sulvanite-type Cu3VTe4, tellurium vacancy (Vac(Te)) / r2SCAN+rVV10 with HSE06 band edges / charge-state transition level (0/+) referenced to the VBM 0.64 eV / charge-state transition level (0/+) under the CBM 0.46 eV
YAl3N4 (Cm), silicon substituting for aluminum (Si(Al)), site 2a at 0.24 0 0.89 / HSE06 / charge-state transition level (-/+) referenced to the VBM 3.47 eV / charge-state transition level (-/+) under the CBM 0.26 eV